First-principles data

Q: What does SevenNet-0 (machine-learned potential) give for rock-salt MnO (Fm-3m) (remark: not the ground state)?
A: The unit-cell volume is 91.47 Å³, the number of formula units Z is 4 and the volume per atom is 11.43 Å³.